Formula	Space group	Functional	Result
orthorhombic SiP2	Pbam	r2SCAN+rVV10	cell volume V (24 atoms) 495.6 Å³
hexagonal Hf$_5$GaSb$_3$	P6$_3$/mcm, hexagonal	r²SCAN	unit cell volume 367.6 Å³; number of formula units Z 2; volume per atom 20.42 Å³
hexagonal MgO	P6$_3$/m, hexagonal	GAM	unit-cell volume (12 atoms) 175.2 Å³; volume per atom 14.60 Å³
Pt2Pd2Sn	C2/m	PET-OMat-S (machine-learned potential)	conventional cell volume 163.5 Å³; number of formula units Z 2
Zr2FeZn3	R-3m	MACE-MPA-0 (machine-learned potential)	unit cell volume (hexagonal axes, 18 atoms) 289.6 Å³
Sc3Al2GaN6	R3	PET-OMAD-S (machine-learned potential)	volume of the conventional unit cell (hexagonal axes, Z = 3) 447.1 Å³; volume per atom 12.42 Å³
SrCaAgZn	F-43m	r²SCAN	conventional cell volume (16 atoms) 434.6 Å³
monoclinic Ge$_2$SnTe$_4$	C2/m, monoclinic	GGA-PBEsol	conventional cell volume 405.9 Å³; number of atoms in the cell 14; volume per atom 28.99 Å³
Rb3Ag2CaCl9	P-3m1	r2SCAN+rVV10	unit-cell volume (Z = 1) 409.5 Å³
orthorhombic CaGeI$_4$	Pmma, orthorhombic	optB86b-vdW	volume of the conventional unit cell (12 atoms) 455.3 Å³
monoclinic PdNi$_3$Si$_4$	Pm, monoclinic	r²SCAN	unit-cell volume (Z = 1) 101.2 Å³
monoclinic AgCrTaO$_5$	C2/c, monoclinic	PBE+U	conventional cell volume (32 atoms) 452.8 Å³
orthorhombic SiC	Imm2, orthorhombic	PET-OMat-S (machine-learned potential)	volume of the unit cell (20 atoms) 221.0 Å³; volume per atom 11.05 Å³
tetragonal PbZn$_4$Se$_5$	I4/mmm, tetragonal	GGA-PBEsol	cell volume V (20 atoms) 412.0 Å³
orthorhombic TiNbO$_4$	Cmmm, orthorhombic	GGA-PBE	volume of the conventional unit cell (Z = 2) 136.2 Å³
Na2NiTiO4	P2/m	r²SCAN	volume of the unit cell 82.96 Å³; number of formula units Z 1; volume per atom 10.37 Å³
InGaPAs	P3m1	GGA-PBE	unit cell volume 301.8 Å³; number of formula units Z 3
tetragonal BaSc$_2$As$_2$	I4/mmm, tetragonal	r2SCAN+SOC	unit cell volume 270.8 Å³; number of formula units Z 2; volume per atom 27.08 Å³
Pt7Sn	Fm-3m	WC	volume of the unit cell 502.0 Å³; number of atoms in the cell 32; volume per atom 15.69 Å³
monoclinic Pt$_4$PdAu	P2/m, monoclinic	OFR2	unit-cell volume (Z = 1) 92.03 Å³
β-TaNO	P21/c	DFT-LDA	unit cell volume (12 atoms) 123.7 Å³
monoclinic AgZnF$_5$	P2$_1$/c, monoclinic	r²SCAN	unit cell volume (28 atoms) 394.0 Å³
orthorhombic SrPbMn$_2$O$_6$	Imma, orthorhombic	r2SCAN+U	unit cell volume (Z = 4) 495.6 Å³
tetragonal Ta$_2$NiPtSi$_2$	P$\bar{4}$m2, tetragonal	r²SCAN	unit cell volume (Z = 1) 97.85 Å³; volume per atom 16.31 Å³